DFT results

r²SCAN run on ScPd3Sn2 (Cmmm, no. 65) finished: absorption of a small sphere in water (400 to 700 nm) = 19 μm²/μm³, absorption of a small sphere in water (700 to 1350 nm) = 4.5 μm²/μm³
r²SCAN run on FeNiRh6 (P4/mmm, no. 123) finished: absorption of a small sphere in water (400 to 700 nm) = 7.9 μm²/μm³, absorption of a small sphere in water (700 to 1350 nm) = 2.1 μm²/μm³